First-principles data

V5BGe3 (P63/mcm); DFT-PBE; magnetic moment per formula unit: 0.00 μB
FeCo3 (Pmmm); WC (remark: another spin order may be lower); magnetic moment per formula unit: 7.25 μB
LuAlF6 (P42/n); DFT-r2SCAN; magnetic moment per formula unit: 0.00 μB
Ba2CrNpO6 (Fm-3m); r2SCAN+U; magnetic moment per formula unit: 1.0 μB
PbCrF4 (C2/m); DFT-r2SCAN (remark: another spin order may be lower); magnetic moment per formula unit: 4.00 μB
Li2Mg(CO3)2 (C2/m); DFT-r2SCAN; magnetic moment per formula unit: 0.00 μB
NiPt6Sb (Fmmm); DFT-r2SCAN; magnetic moment per formula unit: 1.26 μB
SrMgZnN2 (P3m1); HSEsol; magnetic moment per formula unit: 0.00 μB
La4AlSn3 (Pmm2); DFT-r2SCAN; magnetic moment per formula unit: 0.00 μB
Na3Mn2Sb3O12 (R3); r2SCAN+U (remark: the magnetic order is undecided); magnetic moment per formula unit: 2.0 μB
CaPt(CN)2 (P-3m1); DFT-r2SCAN; magnetic moment per formula unit: 0.00 μB
Pm2Y2S3F2 (R-3m); r2SCAN+rVV10 (remark: 4f moments left out); magnetic moment per formula unit: 0.00 μB